Calculated properties

Crystal & Space group & Method & Remark & Result \\
\hline
LiAcN & P4/nmm, tetragonal & r²SCAN+rVV10 & - & unit cell volume (Z = 2) 126.1 Å³ \\
GeS$_{2}$ & Pnnm, orthorhombic & vdW-DF-C09 & - & unit cell volume 127.1 Å³; number of atoms in the cell 6 \\
Hf$_{4}$ON & P2$_{1}$/c, monoclinic & r2SCAN meta-GGA & - & unit cell volume (Z = 2) 183.2 Å³ \\
GeSi7C8 & P3m1 & PET-MAD-S 1.6 (machine-learned potential) & - & unit cell volume 168.8 Å³; number of formula units Z 1 \\
HgZn$_{2}$SSe$_{2}$ & Imm2, orthorhombic & HSE06 hybrid DFT & - & unit cell volume 287.9 Å³; number of formula units Z 2 \\
orthorhombic LaLuO$_{3}$ & - & SCAN & doubtful: the cell isn't fully relaxed & unit cell volume (Z = 4) 290.8 Å³ \\
BNO4 & P21/c & r²SCAN+rVV10 & - & unit cell volume (Z = 12) 851.8 Å³ \\
Pd2HfGe2 & I4/mmm & MS0 & - & unit cell volume (10 atoms) 164.2 Å³ \\
Ge$_{2}$ZnO$_{2}$Cl$_{2}$ & C2/m, monoclinic & r²SCAN+rVV10 & - & unit cell volume 242.2 Å³; number of formula units Z 2; volume per atom 17.30 Å³ \\
HgTe & P6422 & DFT (PBE) & - & unit cell volume 197.5 Å³; number of formula units Z 3 \\
Zr$_{3}$Cu$_{4}$Ge$_{2}$ & P$\bar{6}$2m, hexagonal & r2SCAN meta-GGA & - & unit cell volume 142.3 Å³; number of atoms in the cell 9 \\
InAlO & P3, trigonal & r2SCAN meta-GGA & - & unit cell volume 1146 Å³; number of atoms in the cell 72; volume per atom 15.92 Å³ \\